Calculated properties

PET-OMAD-S (machine-learned potential) predicts that TaMo in Pm-3m has a direction-averaged CLTE at 300 K of 7.035 ppm/°C, a mode-averaged Grüneisen parameter at T = 300 K of 1.881, an isobaric heat capacity at 300 K of 47.92 J/(mol K) and an absolute entropy at 298.15 K of 67.38 J/(mol K). DFT-PBEsol predicts that Cd₃HgS₄ in P4̄3m has a direction-averaged CLTE at 300 K of 3.527 ppm/°C, a mode-averaged Grüneisen parameter at T = 300 K of 0.421, an isobaric heat capacity at 300 K of 186.00 J/(mol K) and an absolute entropy at 298.15 K of 304.40 J/(mol K). r2SCAN+D4, quasi-harmonic to first order, at constant pressure predicts that Al₂Si₃O₈(OH)₂·H₂O in P1 has a Cp(300 K) from r2SCAN of 282 J/(mol K). PET-OMat, harmonic, on a structure that the potential relaxed and DFT didn't gives Na2Mn3F12 in R-3 a MLIP ratio of the top to the bottom of the first phonon gap (1 if gapless) of 1.27, a MLIP zero-point energy E_ZPE of 51.8 meV/atom and a vibrational entropy at 298 K from a machine-learning potential of 413 J/(mol K). PET-OMAD-S (machine-learned potential) gives GaBP2 in P-4m2 a direction-averaged CLTE at 300 K of 4.623 ppm/°C, a mode-averaged Grüneisen parameter at T = 300 K of 0.769, an isobaric heat capacity at 300 K of 77.04 J/(mol K) and an absolute entropy at 298.15 K of 74.84 J/(mol K). a learned potential, harmonic, on a structure that the potential relaxed and DFT didn't gives Ba₃Au₂ in P4/mbm a MLIP ratio of the top to the bottom of the first phonon gap (1 if gapless) of 1, a MLIP zero-point energy E_ZPE of 11.5 meV/atom and a vibrational entropy at 298 K from a machine-learning potential of 283.5 J/(mol K). PBEsol, quasi-harmonic to first order, at constant pressure, with the electrons' part, if any gives Cu₄HfS₄ in P4̄3m an isobaric heat capacity Cp at 300 K (PBEsol) of 210.6 J/(mol K). r2SCAN+rVV10, harmonic gives Ag₂BiTeI₃ in Pm an ω_upper/ω_lower of the lowest phonon gap (r2SCAN, 1 if none) of 1, a phonon zero-point energy computed with the r2SCAN functional of 14.7 meV/atom, a vib. entropy (298 K, r2SCAN) of 371.7 J/(mol K) and a molar heat capacity at constant volume at 298 K (harmonic, r²SCAN) of 172.2 J/(mol K).